Within a calculation of effective masses (r²SCAN on HSE06's structure, without spin-orbit coupling), CdZn2S3 (Cc) is found to have an energy separation between the CBM and the opposite-spin conduction band edge of 0.00 eV, an energy of the next band above the CBM at the same k-point, relative to the CBM of 1.46 eV, a closest approach in energy of the top valence band to the next lower band around the VBM of 0.00 eV, an effective hole mass mh* along the direction of smallest mass of 0.76 m₀, a hole effective mass in the heaviest direction of 1.02 m₀ and a depth of the highest opposite-spin valence state below the valence band maximum of 0.00 eV.